Computed values

* Mn₆B₂Si (Immm): SOGGA density of states within about 0.4 eV of the Fermi level 1.106 states/eV per atom